Computed values

r²SCAN gives La6NbNi in Imma, #74 a conventional cell volume of 2079 Å³, a number of atoms in the cell of 64 and a volume per atom of 32.48 Å³.
r²SCAN gives NaSr4SnSe2S2 in P2/c, #13 a cell volume V of 2356 Å³ and a number of formula units Z of 8.
r²SCAN gives ZrNbNi2 in Pmma, #51 a volume of the conventional unit cell (Z = 2) of 123.8 Å³.
r²SCAN predicts that KYb(CO3)2 in R-3, #148 has a cell volume (hexagonal axes) of 411.9 Å³ and a number of atoms in the cell of 30.
r²SCAN gives Na3VO4 in Pmn21, #31 a cell volume V of 235.2 Å³ and a number of formula units Z of 2.
SevenNet-l3i5 (machine-learned potential) gives orthorhombic LaGaO3 in Pnma, #62 a unit-cell volume of 244.6 Å³ and a number of atoms in the cell of 20.
r2SCAN+U predicts that β-MgMoO4 in C2/m has a unit cell volume of 642.7 Å³ and a number of formula units Z of 8.
r²SCAN gives BaAl2As2O7 in Cm, #8 a unit cell volume of 430.6 Å³ and a number of atoms in the cell of 24.